r2SCAN meta-GGA gives MoPd4 (#87) (under biaxial strain of +1% in the (001) plane) a strain normal to the (001) plane of -1.253 %.

r2SCAN meta-GGA gives ordered YSc0.5In0.5N2 (#99) (under biaxial strain of +1% in the (001) plane) a strain normal to the (001) plane of -0.687 %.

HSE06 hybrid DFT gives Sr2MnSnO6 (#87) (under biaxial strain of -2.4% in the (001) plane) a strain normal to the (001) plane of 1.911 %.